HSE06 predicts that a Si vacancy (V<sub>Si</sub>) in monoclinic ZnCu<sub>2</sub>SiTeS<sub>3</sub> (Cm, #8) has a transition level above valence band (+2/+1) of 0.18 eV, a transition level below conduction band (+2/+1) of 1.67 eV, a transition level above valence band (+1/0) of 0.52 eV, a transition level below conduction band (+1/0) of 1.32 eV, a transition level above valence band (0/-1) of 0.74 eV and a transition level below conduction band (0/-1) of 1.10 eV.

r2SCAN with HSE06 band edges gives a native O interstitial (O<sub>i</sub>) in cubic SnSr<sub>6</sub>O<sub>8</sub> (Fm-3m, #225) a transition level above valence band (+1/0) of 0.85 eV, a transition level below conduction band (+1/0) of 3.12 eV, a transition level above valence band (0/-1) of 2.71 eV, a transition level below conduction band (0/-1) of 1.25 eV, a transition level above valence band (-1/-2) of 3.25 eV and a transition level below conduction band (-1/-2) of 0.72 eV.

r2SCAN with HSE06 band edges predicts that an O vacancy (V<sub>O</sub>) in β-magnesium sulfate (on the 8d position, fractional coordinates 0.12, 0.07, 0.34) (remark: further charges may be stable) has a transition level above valence band (+2/0) of 1.91 eV and a transition level below conduction band (+2/0) of 5.93 eV.

r2SCAN with HSE06 band edges predicts that an In-on-Y antisite defect (In<sub>Y</sub>) in orthorhombic InMgYS<sub>4</sub> (Imma, #74) has a transition level above valence band (+1/0) of 0.09 eV and a transition level below conduction band (+1/0) of 1.63 eV.

r2SCAN+rVV10 with HSE06 band edges predicts that Ni on Mg's site in MgZnSe2 (I-42d) has a transition level above valence band (+1/0) of 0.49 eV, a transition level below conduction band (+1/0) of 2.57 eV, a transition level above valence band (0/-1) of 2.28 eV and a transition level below conduction band (0/-1) of 0.78 eV.

HSE06 gives an O vacancy (V<sub>O</sub>) in tetragonal Ti<sub>2</sub>Tb<sub>2</sub>O<sub>5</sub>S<sub>2</sub> (I4/mmm, #139) (8g site at (0, 0.5, 0.1)) (remark: further charges may be stable; 4f levels left out) a transition level above valence band (+2/+1) of 1.37 eV, a transition level below conduction band (+2/+1) of 0.52 eV, a transition level above valence band (+1/0) of 1.81 eV and a transition level below conduction band (+1/0) of 0.08 eV.

DD-RSH-CAM predicts that a Te vacancy (V<sub>Te</sub>) in orthorhombic Sc<sub>2</sub>TeS<sub>2</sub> (Immm, #71) (remark: further charges may be stable) has a transition level above valence band (+2/+1) of 1.67 eV, a transition level below conduction band (+2/+1) of 0.10 eV, a transition level above valence band (+1/0) of 1.74 eV and a transition level below conduction band (+1/0) of 0.03 eV.

HSE06 predicts that Sr vacancy in SrNb4O11 (P6322) has a transition level above valence band (+2/-2) of 1.38 eV and a transition level below conduction band (+2/-2) of 2.82 eV.

r2SCAN with HSE06 band edges predicts that a N-on-O substitution (N<sub>O</sub>) in monoclinic Pb<sub>2</sub>NbO<sub>8</sub>Se<sub>2</sub>Cl (P2<sub>1</sub>, #4) (site 2a: 0.44 0.22 0.37) (remark: further charges may be stable) has a transition level above valence band (+3/0) of 1.36 eV, a transition level below conduction band (+3/0) of 2.23 eV, a transition level above valence band (0/-1) of 1.41 eV and a transition level below conduction band (0/-1) of 2.19 eV.

DD-RSH-CAM gives N on Ge's site in Ge3N4 (P31c) (site 6c at 0.08 0.51 0) (remark: further charges may be stable) a transition level above valence band (+1/0) of 1.01 eV, a transition level below conduction band (+1/0) of 3.51 eV, a transition level above valence band (0/-1) of 3.27 eV and a transition level below conduction band (0/-1) of 1.26 eV.

r2SCAN+rVV10 with HSE06 band edges gives a P-on-Si substitution (P<sub>Si</sub>) in monoclinic ordered SiSe<sub>1.5</sub>S<sub>0.5</sub> (Cm, #8) a transition level above valence band (+1/0) of 1.38 eV, a transition level below conduction band (+1/0) of 1.51 eV, a transition level above valence band (0/-1) of 1.90 eV and a transition level below conduction band (0/-1) of 0.99 eV.

HSE06 predicts that a Ga-on-Sr antisite defect (Ga<sub>Sr</sub>) in monoclinic Ga<sub>2</sub>Sr<sub>3</sub>P<sub>4</sub> (C2/c, #15) (Wyckoff position 8f (0.12, 0.37, 0.54)) has a transition level above valence band (+1/-1) of 0.55 eV and a transition level below conduction band (+1/-1) of 1.23 eV.

r2SCAN with HSE06 band edges predicts that an O-on-As substitution (O<sub>As</sub>) in rhombohedral AlZnAsSe (R3m, #160) has a transition level above valence band (+1/-1) of 1.56 eV and a transition level below conduction band (+1/-1) of 0.86 eV.

r2SCAN gives a defect pair of a Ta-on-Hf substitution and an Al-on-Hf substitution (Ta<sub>Hf</sub>–Al<sub>Hf</sub>) in orthorhombic hafnium oxide (HfO<sub>2</sub>) (Pca2<sub>1</sub>, #29) (remark: some electrons of Al_Hf–Ta_Hf(-5) may be the host's own; Al_Hf–Ta_Hf(-5) may not be converged; some electrons of Al_Hf–Ta_Hf(-6) may be the host's own; Al_Hf–Ta_Hf(-6) may not be converged) a transition level above valence band (-5/-6) of 4.87 eV.

r2SCAN with HSE06 band edges gives an interstitial H atom (H<sub>i</sub>) in cubic titanium orthosilicate (TiSiO<sub>4</sub>) (F-43m, #216) a transition level above valence band (+1/0) of 4.15 eV, a transition level below conduction band (+1/0) of 1.70 eV, a transition level above valence band (0/-1) of 4.70 eV and a transition level below conduction band (0/-1) of 1.15 eV.

r2SCAN with HSE06 band edges gives F on S's site in La2SnS5 (Pbam) (site 2d at 0 0.5 0.5) a transition level above valence band (+1/0) of 0.59 eV and a transition level below conduction band (+1/0) of 0.01 eV.

HSE06 gives a Sc-on-Ce substitution (Sc<sub>Ce</sub>) in ceria (CeO<sub>2</sub>) (remark: the host may rearrange around Sc_Ce(+1)) a transition level above valence band (+1/-1) of 0.79 eV and a transition level below conduction band (+1/-1) of 2.73 eV.

r2SCAN+rVV10 with HSE06 band edges predicts that a Te-on-Zn antisite defect (Te<sub>Zn</sub>) in tetragonal ordered Cd<sub>0.5</sub>Zn<sub>0.5</sub>Te (I-42d, #122) has a transition level above valence band (-1/-2) of 1.40 eV and a transition level below conduction band (-1/-2) of 0.48 eV.

DD-RSH-CAM predicts that Ga on Ge's site in GeO (Pca21) (remark: further charges may be stable) has a transition level above valence band (0/-1) of 1.34 eV and a transition level below conduction band (0/-1) of 1.91 eV.

r2SCAN with HSE06 band edges predicts that a native Al interstitial (Al<sub>i</sub>) in tetragonal tricalcium aluminate (Ca<sub>3</sub>Al<sub>2</sub>O<sub>6</sub>) (I4/mmm, #139) (remark: further charges may be stable) has a transition level above valence band (+3/+2) of 3.21 eV, a transition level below conduction band (+3/+2) of 0.99 eV, a transition level above valence band (+2/+1) of 3.60 eV and a transition level below conduction band (+2/+1) of 0.61 eV.

r2SCAN with HSE06 band edges gives a K-on-Ba substitution (K<sub>Ba</sub>) in rhombohedral BaHfB<sub>2</sub>O<sub>6</sub> (R-3c, #167) (remark: further charges may be stable) a transition level above valence band (0/-1) of 1.10 eV and a transition level below conduction band (0/-1) of 5.50 eV.

r2SCAN gives an interstitial N atom (N<sub>i</sub>) in melt-quenched amorphous germanium-oxygen (33.3 at.% Ge and 66.7 at.% O) (site-averaged) (remark: the same calculation in HSE06 failed its lab check; a learned potential made the glass) a transition level above valence band (+1/0) of 1.49 eV, a transition level above valence band (0/-1) of 2.93 eV and a transition level above valence band (-1/-2) of 4.23 eV.

HSE06 predicts that a Cu vacancy (V<sub>Cu</sub>) in hexagonal CuY<sub>3</sub>GeS<sub>7</sub> (P6<sub>3</sub>, #173) has a transition level above valence band (+1/-1) of 0.39 eV and a transition level below conduction band (+1/-1) of 2.47 eV.

HSE06 gives Gd on Cu's site in CuAlS2 (P-4m2) (remark: further charges may be stable; 4f levels left out) a transition level above valence band (+2/0) of 1.65 eV, a transition level below conduction band (+2/0) of 1.11 eV, a transition level above valence band (0/-2) of 2.60 eV and a transition level below conduction band (0/-2) of 0.16 eV.